Compound & Symmetry & Case & Functional & Remark & Result \\
\hline
Na$_3$La$_3$PaS$_8$ & #166 & - & r2SCAN+rVV10 & - & modulus of the lanthanum nuclear quadrupole coupling e²Qq/h 36.9 MHz; maximum lanthanum nuclear quadrupole resonance (NQR) frequency 7.86 MHz \\
Ir$_2$TiAl & #139 & - & DFT (r2SCAN) & - & modulus of the aluminum nuclear quadrupole coupling e²Qq/h 0.863 MHz; maximum aluminum nuclear quadrupole resonance (NQR) frequency 0.259 MHz \\
YMn6Ge6 & P6/mmm & (10-11) surface, 11.6 Å film & SevenNet-l3i5 (machine-learned potential) & - & surface energy σ 1.29 J/m² \\
InB$_4$N$_5$ & #82 & - & DFT (PBEsol) & - & electron effective mass 0.63 m₀ \\
Ti3SnO8 & P2/m & - & hybrid DFT (HSE06) & - & optical dielectric constant 5.35; lowest optical phonon frequency ω$_{opt}$(Γ) -65 1/cm; maximum phonon frequency ω$_{max}$ at Γ (with NAC) 825 1/cm \\
Ca$_2$Ir$_5$Si$_4$ & #69 & - & DFT (r2SCAN) & - & real part of the dielectric function at 633 nm -1.7; imaginary part of the dielectric constant at a wavelength of 633 nm 14 \\
Fe4CoSn4 & I4/m & - & DFT (PBEsol) & - & magnetic moment per atom 1.02 μB/atom \\
Cs$_2$W$_3$O$_9$(TeO$_3$) & #173 & - & r2SCAN shifted to the HSE06 gap & - & ordinary-ray index of refraction at a wavelength of 589 nm 2.13; refractive index for 589 nm light polarised parallel to the c-axis 2.10 \\
LaRu$_2$P$_2$ & #139 & (001) facet, terminated by a half layer of La, with P beneath & DFT (r2SCAN) & - & half the trace of the surface stress tensor (tensile positive) 0.4 N/m \\
cubic YMg(110)/monoclinic As$_2$Te$_3$(201) & - & - & r2SCAN+rVV10 & - & minimum distance across the interface d$_{min}$ 2.66 Å; interfacial dipole -0.70 eV \\
ZnBeGe$_2$N$_4$ & #82 & Ge-site vacancy, Wyck. 2d, x/a = 0, y/b = 0.5, z/c = 0.75 & r2SCAN with HSE06 band edges & further charges may be stable & number of singly occupied orbitals in the +4 charge state 0.00; number of singly occupied orbitals in the +3 charge state 1; number of singly occupied orbitals in the +2 charge state 0.00; number of singly occupied orbitals in the +1 charge state 1; number of singly occupied orbitals in the 0 charge state 0.00; number of singly occupied orbitals in the -1 charge state 3 \\
CaFe$_2$SiP & #107 & - & vdW-DF-cx & - & calculated energy gap 0.00 eV \\